First-principles data

CrMnZn in Imm2, no. 44
functional: r2SCAN
net magnetic moment μ: 0.09 Bohr magnetons per atom

film of MoC(10-10) on ZnGa2Te4(100)
functional: r2SCAN+rVV10
remark: this method failed a lab check: work of separation
interfacial work of separation: 1.00 J/m^2

Y3CoIn3Ge2 in P-62m, no. 189
functional: r2SCAN
principal component of the electric field gradient at the yttrium site: 1.29 ×10²¹ V/m²
ηQ(Y): 0.46
principal component of the electric field gradient at the cobalt site: 5.42 ×10²¹ V/m²
ηQ(Co): 0.00
magnitude of e²qQ/h at the Co site: 55.0 MHz
frequency of the uppermost Co NQR line: 11.8 MHz

Ba4LaPt3O12 in C2/m, no. 12
functional: r2SCAN
mean atoms-in-molecules (AIM) basin volume for Ba: 24.0 Å³
mean atoms-in-molecules (AIM) basin volume for La: 17.4 Å³
mean atoms-in-molecules (AIM) basin volume for Pt: 12.3 Å³
mean atoms-in-molecules (AIM) basin volume for O: 13.7 Å³